First-principles data

At the r2SCAN meta-GGA level, F6 In2 Sn1 (space group C2/m) shows a volume of the unit cell (Z = 2) of 331.3 Å³.

At the r2SCAN meta-GGA level, Cu3NiS8 (space group R-3) shows a unit-cell volume (hexagonal axes, Z = 3) of 571.3 Å³.

At the GGA-PBEsol level, BaPt2As2 (space group I4/mmm) shows a unit cell volume (10 atoms) of 209.3 Å³.

At the r2SCAN meta-GGA level, Ni3 Pt4 Rh2 (space group C2/m) shows a cell volume V (Z = 2) of 245.2 Å³.